First-principles data

GGA-PBE gives Ag3Cu3SnSb (Pmm2, orthorhombic) a volume of the unit cell of 139.3 Å³ and a number of formula units Z of 1. HSE06+D3 gives Li3(CO3)(OH) (P21/c) a volume of the unit cell of 312.8 Å³ and a number of formula units Z of 4. r2SCAN meta-GGA predicts that Ta2VC3 (Immm) has a volume of the unit cell (Z = 2) of 125.9 Å³ and a volume per atom of 10.49 Å³. SCAN gives MgAuAgIn (F-43m, cubic) a volume of the unit cell (Z = 4) of 290.9 Å³. r2SCAN meta-GGA predicts that Ca3MgTe4 (P-43m) has a volume of the unit cell of 333.1 Å³, a number of atoms in the cell of 8 and a volume per atom of 41.64 Å³. r²SCAN+rVV10 predicts that La3SnSe3 (P4/nmm, tetragonal) has a volume of the unit cell of 398.4 Å³, a number of formula units Z of 2 and a volume per atom of 28.46 Å³. SevenNet-l3i5 (machine-learned potential) predicts that Sc6In2O (Fm-3m) has a volume of the unit cell of 728.3 Å³ and a number of formula units Z of 4. GGA-PBEsol predicts that Hf3ZrIr4Sn4 (Pm, monoclinic) has a volume of the unit cell of 227.5 Å³ and a number of atoms in the cell of 12. PET-OMat-S (machine-learned potential) gives V2CrN (P6_3/mmc, hexagonal) a volume of the unit cell (8 atoms) of 89.39 Å³. r²SCAN+rVV10 gives Mo2MnVPt4 (Cmmm, orthorhombic) (remark: doubtful) a volume of the unit cell (16 atoms) of 234.0 Å³. r²SCAN+rVV10 predicts that PaPuCl5 (P2_1/m, monoclinic) has a volume of the unit cell (Z = 2) of 362.7 Å³. GGA-PBEsol gives V3Ta2MoC6 (P4mm, tetragonal) a volume of the unit cell of 118.3 Å³ and a number of formula units Z of 1. PET-OMAD-S (machine-learned potential) predicts that Cd3Hg2STe4 (R3m) has a volume of the unit cell (hexagonal axes) of 971.9 Å³ and a number of atoms in the cell of 30. r2SCAN meta-GGA predicts that VCrB2 (Amm2, orthorhombic) has a volume of the unit cell (Z = 2) of 68.64 Å³. r²SCAN+rVV10 gives Ba3SnN (P6_3/mmc, hexagonal) a volume of the unit cell (10 atoms) of 336.6 Å³. DFT-LDA gives Au2BrCl (I-4m2) a volume of the unit cell of 388.4 Å³, a number of atoms in the cell of 16 and a volume per atom of 24.28 Å³. r2SCAN meta-GGA predicts that CuNi4InSe8 (F-43m, cubic) has a volume of the unit cell of 1114 Å³ and a number of atoms in the cell of 56. r²SCAN+rVV10 predicts that Sc3RuBr4 (P2_1/m, monoclinic) has a volume of the unit cell (16 atoms) of 401.6 Å³. GGA-PBEsol predicts that Mg3ZnSe3Te (Pm, monoclinic) has a volume of the unit cell of 214.0 Å³, a number of formula units Z of 1 and a volume per atom of 26.75 Å³. MS2 predicts that SnSi3O8 (P3m1) has a volume of the unit cell of 232.1 Å³ and a number of formula units Z of 1. PET-OMat-S (machine-learned potential) predicts that In2Ga3As5 (R3m, rhombohedral) has a volume of the unit cell (hexagonal axes) of 784.7 Å³, a number of formula units Z of 3 and a volume per atom of 26.16 Å³. HSE06 hybrid DFT gives NaZn2ScO4 (R3m, rhombohedral) a volume of the unit cell (hexagonal axes, 24 atoms) of 283.7 Å³. r2SCAN meta-GGA gives Cu3Au-type Mn3Ge a volume of the unit cell of 55.28 Å³ and a number of atoms in the cell of 4. r²SCAN+rVV10 gives BeB2O4 (Ibam, orthorhombic) a volume of the unit cell of 270.2 Å³ and a number of formula units Z of 4. GGA-PBEsol predicts that CrN (I4/mmm, tetragonal) has a volume of the unit cell (4 atoms) of 33.76 Å³. GGA-PBEsol gives EuPb3 (P4/mmm, tetragonal) a volume of the unit cell (4 atoms) of 113.9 Å³ and a volume per atom of 28.48 Å³. GGA-PBEsol gives spinel CdY2Se4 a volume of the unit cell of 1569 Å³, a number of formula units Z of 8 and a volume per atom of 28.02 Å³. PET-OMat-S (machine-learned potential) gives Co2Al2Si (C2/m) a volume of the unit cell (10 atoms) of 129.8 Å³. r²SCAN+rVV10 predicts that TaNbW2S4Se4 (P-6m2, hexagonal) has a volume of the unit cell (12 atoms) of 240.9 Å³. r2SCAN meta-GGA gives Ca2EuSbO6 (Pc) a volume of the unit cell of 265.6 Å³ and a number of formula units Z of 2. r²SCAN+rVV10 predicts that BaGd2Te4 (Pnma) has a volume of the unit cell of 1006 Å³ and a number of atoms in the cell of 28. r²SCAN+rVV10 gives La2SiN2S2 (P2_1/c, monoclinic) a volume of the unit cell of 592.8 Å³ and a number of atoms in the cell of 28.